Computed values

| formula | method | remark | result |
|---|---|---|---|
| Ga₂AsP(100) [zincblende (110)] deposited on ZnGeAs₂(110) | r²SCAN+rVV10 | - | work of separation 1.83 J m-2; shortest interatomic distance across the interface 2.33 Å; interfacial dipole shift 0.00 eV |
| Ni₃S₂(011̄2) deposited on P₂O₅(100) | r²SCAN+rVV10 | this method failed a lab check: work of separation | work of separation 0.120 J m-2 |
| ZnSnP₂(110) deposited on cubic ZnS(110) | r²SCAN+rVV10 | - | work of separation 1.53 J m-2; shortest interatomic distance across the interface 2.30 Å; interfacial dipole shift -0.06 eV |
| NiSi(111) deposited on tetragonal GeO₂(100) | r²SCAN+rVV10 | this method failed a lab check: work of separation | work of separation 1.42 J m-2 |
| P-3m1 SrMg2Sb2(0001) on R-3m RbErS2(0001) | r²SCAN+rVV10 | - | work of separation 0.18 J m-2; shortest interatomic distance across the interface 3.66 Å; interface dipole potential step ΔV 0.85 eV |
| NbRu(110) deposited on Ta₂N(112̄1̄) | r²SCAN+rVV10 | - | work of separation 4.54 J m-2; shortest interatomic distance across the interface 2.16 Å; ΔΦ (NbRu relative to Ta₂N) 0.25 eV |
| cubic ZnS(111)A deposited on hexagonal Si₃N₄(0001) | r²SCAN+rVV10 | - | work of separation 1.85 J m-2; shortest interatomic distance across the interface 1.92 Å; interface dipole potential step ΔV -1.71 eV |
| Pnma Ni2Si(101) on Pmmn TaNi3(100) | r²SCAN+rVV10 | - | work of separation 4.48 J m-2; shortest interatomic distance across the interface 2.19 Å; ΔΦ (Ni₂Si relative to TaNi₃) 0.0685 eV |
| PtSn(101̄0) deposited on HfGe₂(021) | r²SCAN+rVV10 | - | work of separation 1.41 J m-2; shortest interatomic distance across the interface 2.62 Å; ΔΦ (PtSn relative to HfGe₂) -0.212 eV |
| YSi(001) deposited on NiSi(011) | r²SCAN+rVV10 | - | work of separation 2.59 J m-2; shortest interatomic distance across the interface 2.27 Å; ΔΦ (YSi relative to NiSi) -1.57 eV |
| fcc Co(100) deposited on B₆O(011̄2) | r²SCAN+rVV10 | this method failed a lab check: work of separation | work of separation 3.30 J m-2 |
| Amm2 KNbO3(010) on P42/mnm SnO2(100) | r²SCAN+rVV10 | - | work of separation 1.40 J m-2; shortest interatomic distance across the interface 2.02 Å; interface dipole potential step ΔV -1.41 eV |
| K-ended KMgF₃(001)–Pt(111) interface | r²SCAN+rVV10 | this method failed a lab check: a work of adhesion's change between two substrates | work of separation 0.40 J m-2; work of adhesion (limited to the metal's work of cohesion) 0.40 J m-2; contact angle θ 144 ° |
| P63/mmc Ho(10-10) on P-4m2 Ga2AsP(001) [zincblende (100)] | r²SCAN+rVV10 | this method failed a lab check: work of separation | work of separation 2.91 J m-2 |
| Pm-3m CsCl(110) on I-42d CuGaS2(101) | r²SCAN+rVV10 | - | work of separation 0.390 J m-2; shortest interatomic distance across the interface 2.25 Å; interface dipole potential step ΔV -1.76 eV |
| MgCl₂(0001) deposited on AlSb(110) | r²SCAN+rVV10 | - | work of separation 0.136 J m-2; shortest interatomic distance across the interface 3.67 Å; interface dipole potential step ΔV -0.0461 eV |
| InSb(110) deposited on InGaP₂(112) [zincblende (110)] | r²SCAN+rVV10 | - | work of separation 0.702 J m-2; shortest interatomic distance across the interface 2.56 Å; interface dipole potential step ΔV -0.286 eV |
| Ag(110) deposited on AlInAs₂(100) [zincblende (110)] | r²SCAN+rVV10 | this method failed a lab check: work of separation | work of separation 1.28 J m-2 |
| Nb₂SiTe₄ (2L) | r²SCAN+rVV10 | this method failed a lab check: work of separation | work of separation 0.32 J m-2 |
| MgGeAs₂(001) deposited on Ba₂ZnO₃(001), fit 2 | r²SCAN+rVV10 | - | work of separation 1.32 J m-2; shortest interatomic distance across the interface 1.80 Å |
| Mo₂C(010) deposited on IrF₃(011̄2) | r²SCAN+rVV10 | this method failed a lab check: work of separation | work of separation 2.86 J m-2 |
| CaCrO₄(101) deposited on tetragonal BaTiO₃(110) | r²SCAN+rVV10 | - | work of separation 0.96 J m-2; shortest interatomic distance across the interface 2.09 Å; interface dipole potential step ΔV 1.02 eV |
| OsB₂(110)–Ag(111) interface | r²SCAN+rVV10 | - | work of separation 2.43 J m-2; work of adhesion (limited to the metal's work of cohesion) 2.43 J m-2; contact angle θ 16 °; equilibrium interface separation deq 2.06 Å |
| AlGaAs₂(100) [zincblende (110)] deposited on InGaAs₂(112) [zincblende (110)], fit 3 | r²SCAN+rVV10 | - | work of separation 1.73 J m-2; shortest interatomic distance across the interface 2.46 Å; interfacial dipole shift 0.05 eV |
| baddeleyite-type HfO₂(1̄11)–Ni(001) interface | r²SCAN+rVV10 | this method failed a lab check: a work of adhesion's change between two substrates | work of separation 1.67 J m-2; work of adhesion (limited to the metal's work of cohesion) 1.67 J m-2; contact angle θ 115 ° |
| hexagonal GaN(112̄0) deposited on ferroelectric orthorhombic HfO₂(210) | r²SCAN+rVV10 | - | work of separation 1.67 J m-2; shortest interatomic distance across the interface 1.90 Å; interface dipole potential step ΔV 0.593 eV |
| InGa₃N₄(010) [wurtzite (11-20)] deposited on ZnO(112̄0) | r²SCAN+rVV10 | - | work of separation 3.34 J m-2; shortest interatomic distance across the interface 1.93 Å; interface dipole potential step ΔV -0.0412 eV |
| Rb₂PtC₂(101̄0) deposited on HfSe₃(001) | r²SCAN+rVV10 | - | work of separation 0.34 J m-2; shortest interatomic distance across the interface 3.38 Å; interface dipole potential step ΔV -2.22 eV |
| CoAl(111) deposited on Ti₅Se₄(110), fit 2 | r²SCAN+rVV10 | - | work of separation 2.33 J m-2; shortest interatomic distance across the interface 2.18 Å; ΔΦ (CoAl relative to Ti₅Se₄) 0.875 eV |
| SiTe₂(0001) deposited on CdSnP₂(101) | r²SCAN+rVV10 | this method failed a lab check: work of separation | work of separation 0.514 J m-2 |
| MoP(0001) deposited on BaSrTi₂O₆(100) [perovskite (110)] | r²SCAN+rVV10 | this method failed a lab check: work of separation | work of separation 1.91 J m-2 |
| WC(112̄0) deposited on hexagonal Co(0001) | r²SCAN+rVV10 | - | work of separation 4.51 J m-2; shortest interatomic distance across the interface 1.92 Å; ΔΦ (WC relative to Co) -0.351 eV |